DFT results

We ran HSE12s on Cs<sub>2</sub>LiCrBr<sub>6</sub> (space group P-3m1, No. 164) and found that its net magnetic moment μ is 0.3 μ_B/atom. When Mn2Ge (space group I4/mmm) is calculated with r2SCAN, the intensity reflection coefficient at 450 nm is 49 %, the intensity reflection coefficient at 550 nm is 53 %, the intensity reflection coefficient at 633 nm is 56 % and the intensity reflection coefficient at 650 nm is 56 %. We ran r2SCAN+rVV10 with HSE06 band edges on Se<sub>As</sub> in InAsSe<sub>3</sub> (space group Cmc2<sub>1</sub>, No. 36) (at the allowed chemical potentials that minimize its formation energy) (remark: further charges may be stable) and found that its defect formation energy at the valence band maximum (q = +1) is 0.35 eV, its defect formation energy at the valence band maximum (q = 0) is 0.97 eV and its defect formation energy at the valence band maximum (q = -1) is 1.60 eV. We ran r2SCAN+rVV10 on CsLuP<sub>2</sub>S<sub>6</sub> (space group P-1, No. 2) and found that its enthalpy of formation is -1.1 eV per atom. We ran r2SCAN+rVV10 on Sr<sub>8</sub>AuBi<sub>5</sub> (space group I-4, No. 82) and found that its basal-plane hole effective mass is 0.98 m0 and its effective hole mass along the crystallographic c axis is 1.2 m0. When a-Si<sub>64</sub>N<sub>21</sub>H<sub>8</sub>O<sub>7</sub> (density 2.140 g/cm³) is calculated with r2SCAN+rVV10 (remark: a learned potential made the glass), the average Born effective charge of H is -0.47 e, the average Born effective charge of N is -3.06 e, the average Born effective charge of O is -2.36 e and the average Born effective charge of Si is 1.30 e. When PtPdIn (space group C2/m, No. 12) (applied [010]–[001] shear of +3.6%) is calculated with PET-OMAD-S (machine-learned potential) (remark: without LO-TO splitting), the highest-frequency Γ mode without LO–TO splitting is 190 cm^-1. When Zr7Bi (space group Fm-3m) is calculated with r2SCAN (remark: metallic, and in good metals electrons carry most of the heat), the bulk modulus divided by modulus of rigidity is 2.67, the speed of longitudinal sound waves is 4.34 km/s, the shear sound velocity is 2.17 km/s, the Debye sound velocity v<sub>D</sub> is 2.43 km/s, the Debye temperature (Θ<sub>D</sub>) is 254 K and the glass limit of κ<sub>lat</sub> is 0.59 W m⁻¹ K⁻¹. When the (021) surface of ZrRhZn (space group Cmcm, No. 63) is calculated with r2SCAN, the surface energy σ is 1.8 J/m². When SrSbAs (space group Cm) is calculated with r2SCAN+rVV10, the cell volume per atom is 29 Å³/atom. When AgIn<sub>2</sub>AsTe<sub>2</sub> (space group I-4m2, No. 119) (start: HSE06) is calculated with GW (G0W0@HSE06), the theoretical band gap is 0.7 eV. We ran r2SCAN+U on AgMn4O8 (space group C2/m) and found that its DOS at the Fermi level is 0.20 per eV per atom. We ran GW (G0W0@r2SCAN) on LaP<sub>5</sub> (space group P2<sub>1</sub>/m, No. 11) and found that its theoretical band gap is 0.6 eV. We ran r2SCAN on Na<sub>4</sub>CdTl<sub>3</sub> (space group P-4m2, No. 115) and found that its cell volume per atom is 25 Å³/atom. We ran r2SCAN on Sc4NbN5 (space group Immm) and found that its intensity reflection coefficient at 450 nm is 15 %, its intensity reflection coefficient at 550 nm is 22 %, its intensity reflection coefficient at 633 nm is 41 % and its intensity reflection coefficient at 650 nm is 44 %. When the (0001) surface of Na<sub>2</sub>Nb<sub>2</sub>(P<sub>2</sub>O<sub>7</sub>)<sub>3</sub> (space group P6<sub>3</sub>/m, No. 176) (terminated by half a layer of Na over Nb, from the bulk band edges) is calculated with HSE06, the surface electron affinity is 3.6 eV.